First-principles data

MgV4O10 (Pmm2, #25); r²SCAN+U; antiferromagnetic ordering temperature: 4.4 K; magnetic ordering temperature in the mean-field approximation: 44 K; paramagnetic Curie temperature θ_p: -52 K
RbAgNpBr6 (P-31c, #163); r²SCAN+U; site-projected magnetic moment of Np: 3.00 μB
InAsSe (Pnma, #62); rev-vdW-DF2; ΔH_f: -0.3 eV atom⁻¹
Ag5SiS4 (Pmmn, #59); r²SCAN; ΔH_f: -0.2 eV atom⁻¹